Computed values

| formula | symmetry | theory | energy above the ground-state hull [meV per atom] | electronic density of states at the Fermi level N(E$_{F}$) [per eV per atom] | Sommerfeld constant without mass enhancement [mJ/(mol K²)] | density ρ [g cm⁻³] | spin-orbit-corrected formation energy per atom [eV/atom] |
|---|---|---|---|---|---|---|---|
| triclinic Bi$_{2}$FePd$_{3}$O$_{8}$ | P$\bar{1}$, no. 2 | r2SCAN+U | 0.0 | 0.22 | 7.1 | 8.64 | -1.057 |